Computed values

Ni3AgSi6 in R-3m
functional: r²SCAN
Im ε_inter at ħω = 3 eV: 16
Im ε_inter at ħω = 5 eV: 9.7